compound  space group  functional  K0 [GPa]
rhombohedral Cu3NbS3Se  R3m, rhombohedral  r2SCAN meta-GGA  42